Simulation summary

crystal	symmetry	case	method	remark	result
C5H10CuO6	P21	(10-1) surface, ending in H (out of H3O4) over H2O4 (out of H3O4) and H	r2SCAN+rVV10	-	specific surface energy 0.39 J m⁻²
Zn3P2S8	P-4n2	S vacancy, site 8i at 0.03 0.24 0.37, in the growth that favours it most	r2SCAN with HSE06 band edges	further charges may be stable	E_form (E_F at midgap) 1.35 eV
CaMgSbH	P-6m2	-	r2SCAN meta-GGA	-	directional harmonic mean hole mass ⟨1/m_h*⟩⁻¹ 0.320 m0
monoclinic CoGe	C2/m	partner: Zn(0001), face: (0 1 0)	r2SCAN meta-GGA	-	r2SCAN work of adhesion to Zn(0001) 1.51 J m⁻²; adhesion-to-cohesion ratio for contact with zinc (0001) at the r²SCAN level 1.945; γ_int with Zn(0001) (r2SCAN) 0.66 J m⁻²
Nb12InAl3	Pmmm	-	r2SCAN meta-GGA	-	real permittivity ε′ at 633 nm -1.8; imaginary part of the dielectric constant at a wavelength of 633 nm 27
Sn3GeO8	Immm	at 600 kelvin	r2SCAN meta-GGA	-	upper cut-off frequency enclosing 50% of the integrated spectral thermal conductivity κ(ω) 98 cm⁻¹; upper cut-off frequency enclosing 90% of the integrated spectral thermal conductivity κ(ω) 251 cm⁻¹
TlMnVBr6	C2	-	r2SCAN+U+rVV10	-	V-site V_zz 6.21 ×10²¹ V/m²; V-site field-gradient asymmetry parameter 0.90; V NQCC (absolute value) 7.81 MHz; frequency of the uppermost V NQR line 1.53 MHz
LiCa3YMg3SeS7	R3m	-	DFT (PBEsol)	-	ionisation energy of a hydrogen-like donor 37.4 meV; hydrogenic donor radius 12.7 Å; ε_static (point-charge screening) 15.0
TiSe	P63/mmc	-	r2SCAN meta-GGA	doubtful	mean Fermi velocity ⟨v_F⟩ 2.477 10⁵ m/s
AgInW2O8	P2/c	F on O's site, site 4g at 0.37 0.4 0.45	r2SCAN with HSE06 band edges	further charges may be stable	number of unpaired electrons in the +1 charge state 0.00; number of unpaired electrons in the 0 charge state 1
Sr2InAlSe5	Cmc21	-	r2SCAN+rVV10 shifted to the HSE06 gap	-	refractive index at 589 nm for light polarized along a 2.74; refractive index along the b axis at 589 nm 2.69; refractive index at 589 nm for light polarized along c 2.76
C9H11Br2NO2	P-1	-	r2SCAN+rVV10	-	N-site V_zz -9.70 ×10²¹ V/m²; N-site field-gradient asymmetry parameter 0.03; N NQCC (absolute value) 4.79 MHz; frequency of the uppermost N NQR line 3.63 MHz
Sc2Mg3Cu2	Cmmm	-	r2SCAN meta-GGA	-	σ_abs/V for a small spherical nanoparticle in water at λ = 400–700 nm 23 μm²/μm³; σ_abs/V for a small spherical nanoparticle in water at λ = 700–1350 nm 3.2 μm²/μm³
GaAl2BP4	Pm	-	r2SCAN+SOC	-	formation enthalpy -0.48 eV atom⁻¹
Mg4In2Ga5	P2/m	-	r2SCAN meta-GGA	-	λ at the reflectance dip 400 nm; R_min at the reflectivity dip 75 %
MgCd4Te5	R3m	Al_Mg, in the growth regime where the defect forms most readily	r2SCAN+rVV10 with HSE06 band edges	-	E_form (E_F at midgap) 0.01 eV
CsNaNpBr6	P-31c	-	r2SCAN+rVV10	-	electron effective mass m* 42.00 m0
SrCo4Ga8	I4/mmm	-	r2SCAN meta-GGA	-	spontaneous magnetization 0.32 T; Fermi-level spin polarization -28 %
Cu	Fm-3m	isolated Sc impurity	r2SCAN meta-GGA	it replaces Cu	solution enthalpy referenced to the pure solute element -0.03 eV; solution enthalpy at the solid solubility limit 0.97 eV; ΔV on adding the solute 9.2 Å³ per solute atom; binding energy E_b of the most strongly bound adjacent solute–vacancy pair 0.35 eV
Ba2GeSe2S2	Ama2	-	r2SCAN+rVV10	-	formation enthalpy -1.65 eV atom⁻¹
CaBi2O4	Imma	-	r2SCAN with spin–orbit coupling	-	σ/τ (undoped, 900 K) 0.00099 ×10¹⁸ per Ω m s
In2USnSe4	P2/m	-	r2SCAN+rVV10	-	absolute value of the spin moment μ_S at the U site (SOC included) 1.93 μ_B
CaV2O6	C2/m	mobile electrons	r2SCAN with spin–orbit coupling	-	600 K Seebeck coefficient when doped to 1e+18 carriers per cubic centimeter -850 μV K⁻¹; 600 K Seebeck coefficient when doped to 1e+19 carriers per cubic centimeter -652 μV K⁻¹; 600 K Seebeck coefficient when doped to 1e+20 carriers per cubic centimeter -454 μV K⁻¹; 600 K Seebeck coefficient when doped to 1e+21 carriers per cubic centimeter -256 μV K⁻¹
K2ZnGeS4	C2/c	(1 0 -1) slab	r2SCAN meta-GGA	-	surface ionization potential 4.90 eV